Simulation summary

Compound & Space group & Theory & Result \\
\hline
EuIF & Pnma & r2SCAN+rVV10 & unit cell volume 317.4 Å³; number of atoms in the cell 12; volume per atom 26.45 Å³ \\
HfZrLiCuSn4 & Pmm2 & MACE-MPA-0 (machine-learned potential) & cell volume V 162.7 Å³; number of formula units Z 1 \\